According to PBEsol+DMFT, 2H-VTe2 in P63/mmc has a max. long-lived d moment (PM state) of 0.788 Bohr magnetons, a largest unscreened (instantaneous) d-shell local moment of 2.011 Bohr magnetons and a mass enhancement m*/m of 1.815. According to r2SCAN meta-GGA, Mg2Ti2Pd in I4/mmm has a lowest zone-center optical phonon frequency (negative if imaginary) of 105.6 1/cm. At the r2SCAN with the coupling to phonons level, ScTc2 in I4/mmm shows a γ (r2SCAN) of 4.20 mJ/(mol K²). At the HSE06 hybrid DFT level, H in an interstitial position (H_i) in Na2AuSb in Cmcm shows a (+/0) thermodynamic transition level above the valence band edge of 0.67 eV and a (+/0) thermodynamic transition level below the conduction band edge of 0.00 eV.